Computed values

Within r²SCAN+rVV10, SrPd (Pm-3m, no. 221) is found to have a unit-cell volume (2 atoms) of 49.82 Å³.
Within r²SCAN+rVV10, ZrNI (P4/nmm) is found to have a unit cell volume (6 atoms) of 132.2 Å³.
Mg2CdZnSe4 (P3m1, no. 156) was studied in DFT-PBEsol, where its conventional cell volume (8 atoms) equals 205.5 Å³.
NaBaIn3P4 (P-43m, no. 215) was studied in RPBE+D3, where its unit cell volume equals 267.8 Å³ and its number of atoms in the cell equals 9.
Within DFT-r2SCAN, K2MgSnS4 (P2/m, no. 10) is found to have a volume of the unit cell (Z = 1) of 185.9 Å³.
Within PET-OMat-S (machine-learned potential), Ga2Al2N3As (Cmm2) is found to have a unit cell volume of 221.0 Å³ and a number of formula units Z of 2.
Within DFT-PBEsol, MgHgS2 (I41/amd) is found to have a unit cell volume (16 atoms) of 307.4 Å³.
BaPdGe2 (Cmcm, no. 63) was studied in r²SCAN+rVV10, where its conventional cell volume equals 370.9 Å³ and its number of formula units Z equals 4.